First-principles data

At the r2SCAN+rVV10 level, Sn3AsTeSe in P21/m shows a ΔE_hull of 77 meV atom⁻¹, a cohesive energy of the solid of 3.32 eV per atom, a N(EF) of 0.36 per eV per atom, a bare electronic specific heat coefficient γ of 5.10 mJ/(mol K²), a D_calc of 6.37 g/cm³ and a formation energy E_f calculated with spin–orbit coupling (SOC) of -0.199 eV per atom.
At the DFT-r2SCAN level, Ca2ScPd9 in P4/mmm shows a ΔE_hull of 33 meV atom⁻¹, a cohesive energy of the solid of 4.40 eV per atom, a N(EF) of 0.67 per eV per atom, a bare electronic specific heat coefficient γ of 19.1 mJ/(mol K²) and a D_calc of 9.01 g/cm³.
At the DFT-r2SCAN level, NbNiIn in F-43m shows a CV at 50 K of 16.2 J/(mol K), a CV at 100 K of 43.8 J/(mol K), a CV at 200 K of 64.5 J/(mol K), a CV at 298 K of 69.9 J/(mol K), a CV at 600 K of 73.5 J/(mol K) and a CV at 1000 K of 74.4 J/(mol K).
According to r2SCAN+U, RbMo(SO4)2 in P-3 has a phonon entropy at 50 K of 30 J/(mol K), a phonon entropy at 100 K of 82 J/(mol K), a phonon entropy at 200 K of 172 J/(mol K), a phonon entropy at 298 K of 242 J/(mol K), a phonon entropy at 600 K of 403 J/(mol K) and a phonon entropy at 1000 K of 541 J/(mol K).
According to DFT-r2SCAN, AgYGe in P-62m has a ΔE_hull of 0.0 meV atom⁻¹, a cohesive energy of the solid of 4.34 eV per atom, a N(EF) of 0.10 per eV per atom, a bare electronic specific heat coefficient γ of 0.72 mJ/(mol K²) and a D_calc of 7.22 g/cm³.
At the r2SCAN+U level, Sr2LaCoMnO7 in Cm shows a ΔE_hull of 31 meV atom⁻¹, a N(EF) of 0.11 per eV per atom, a bare electronic specific heat coefficient γ of 3.1 mJ/(mol K²) and a D_calc of 6.06 g/cm³.
According to PBEsol+DMFT, AlWMoTi in P4mm has a Sommerfeld coefficient of 5.848 mJ/(mol K²).
According to r2SCAN+rVV10, MnMg3Te4 in Pmn21 has a phonon entropy at 50 K of 57.6 J/(mol K), a phonon entropy at 100 K of 130.4 J/(mol K), a phonon entropy at 200 K of 240.0 J/(mol K), a phonon entropy at 298 K of 312.8 J/(mol K), a phonon entropy at 600 K of 448.0 J/(mol K) and a phonon entropy at 1000 K of 549.6 J/(mol K).
At the PBEsol+DMFT level, CoIrTi4 in P4/mmm shows a Sommerfeld coefficient of 10.548 mJ/(mol K²).
At the PBEsol+DMFT level, TiTaW2 in Imm2 shows a Sommerfeld coefficient of 8.728 mJ/(mol K²).
At the DFT-r2SCAN level, cesium scandium molybdate (CsScMo2O8) in P-3m1 shows a phonon entropy at 50 K of 47 J/(mol K), a phonon entropy at 100 K of 114 J/(mol K), a phonon entropy at 200 K of 227 J/(mol K), a phonon entropy at 298 K of 311 J/(mol K), a phonon entropy at 600 K of 487 J/(mol K) and a phonon entropy at 1000 K of 631 J/(mol K).
According to DFT-r2SCAN, Cu10Sn3 alloyed with Zn at 8 of 20 Cu positions (remark: it fails the test of stability) has a ΔV/V on formation from the elements of -3.52 %, a formation energy relative to the pure elements of 0.0481 eV/atom and an energy above competing phases of 0.13 eV/atom.